Calculated properties

We ran r2SCAN with HSE06 band edges on the P self-interstitial in ordered Ga0.5Al0.5P in P-4m2 (in the growth environment that most promotes this defect) (remark: further charges may be stable) and found that its formation energy with Fermi level at valence band top (charge +3) is 2.38 eV, its formation energy with Fermi level at valence band top (charge +2) is 2.62 eV, its formation energy with Fermi level at valence band top (charge +1) is 2.41 eV, its formation energy with Fermi level at valence band top (charge 0) is 3.73 eV and its formation energy with Fermi level at valence band top (charge -1) is 5.05 eV. We ran r2SCAN+rVV10 on glassy Sb44Se56 (remark: a learned potential made the glass) and found that its harmonic heat capacity (100 K) is 0.198 J/(g K), its harmonic heat capacity (150 K) is 0.225 J/(g K), its harmonic heat capacity (200 K) is 0.237 J/(g K), its harmonic heat capacity (250 K) is 0.243 J/(g K), its harmonic heat capacity (300 K) is 0.247 J/(g K) and its harmonic heat capacity (400 K) is 0.250 J/(g K). When InSbTe4 in P-1 is calculated with HSE06+D3, the net moment is 0.00 μB per atom. When substitutional Sn on the In site in ordered AgIn0.5Ga0.5O2 in P-3m1 (chemical potentials set by the host's decomposition products) is calculated with r2SCAN with HSE06 band edges, the formation energy with Fermi level in mid gap is -0.09 eV. We ran r2SCAN with HSE06 band edges on substitutional Si on the Al site in BaAl4O7 in Pmn2_1 (4b (0.12 0.68 0.48), allowed μ_i giving the lowest defect E_form) and found that its formation energy with Fermi level at valence band top (charge +1) is -4.22 eV and its formation energy with Fermi level at valence band top (charge -1) is 7.18 eV. When Ca3Cu3(AsO4)4 in C2 is calculated with DFT-r2SCAN, the theoretical band gap is 1.37 eV. When Mg9MnO10 in Cmmm is calculated with r2SCAN+U, the energy of formation is -2.93 eV per atom. When VSnO2(11-20) surface in R-3m (7.6 Å slab) is calculated with DFT-r2SCAN, the surface energy is 0.91 J/m². We ran DFT-r2SCAN on Sc2Rh12Si7 in P-3 and found that its volume is 14.4 Å³ per atom. When Ni5SnS in P4/mmm is calculated with DFT-r2SCAN, the shear modulus is 60.4 GPa, the Young's modulus is 163 GPa, the Poisson ratio is 0.35, the density is 8.63 g/cm³ and the hydrostatic bulk modulus is 181 GPa. When Mg5Pt4Sn in P4/mmm is calculated with DFT-r2SCAN, the bulk modulus is 99 GPa. When NaCr2AmO8 in I-4m2 is calculated with DFT-r2SCAN, the magnetisation is 0.42 T. When Ti8Mo2Rh in C2/m is calculated with DFT-r2SCAN, the electrons per atom (filled shells, Ti 3d) is 2.9, the band centre from the Fermi level (filled shells, Ti 3d) is -1.44 eV, the electrons per atom (filled shells, Mo 4d) is 5.5, the band centre from the Fermi level (filled shells, Mo 4d) is -1.90 eV, the electrons per atom (filled shells, Rh 4d) is 8.3 and the band centre from the Fermi level (filled shells, Rh 4d) is -3.35 eV. When KEuHgBi in F-43m is calculated with r2SCAN+rVV10, the mean Bader charge (K) is 0.70 e, the mean Bader charge (Eu) is 1.28 e, the mean Bader charge (Hg) is -0.55 e and the mean Bader charge (Bi) is -1.44 e. We ran DFT-PBEsol on Mn2Ga5 in P4/mbm (at p = 6 GPa) and found that its theoretical band gap is 0.00 eV. When La5Bi2Th3SbO8Te in P4mm (temperature: 300) is calculated with DFT-r2SCAN, the lattice thermal conductivity in its best direction at 300 K by the Boltzmann equation in r2SCAN is 7.30 W/(m K), the mean lattice thermal conductivity with one isotope of each element at 300 K by the Boltzmann equation in r2SCAN is 5.34 W/(m K), the share of the heat-carrying phonons' scattering that is by four-phonon collisions at 300 K by the Boltzmann equation in r2SCAN is 5.9 %, the free path beyond which half of the heat is carried at 300 K by the Boltzmann equation in r2SCAN is 21.5 nm, the lattice thermal conductivity along a at 300 K by the Boltzmann equation in r2SCAN is 7.30 W/(m K) and the lattice thermal conductivity along b at 300 K by the Boltzmann equation in r2SCAN is 7.30 W/(m K).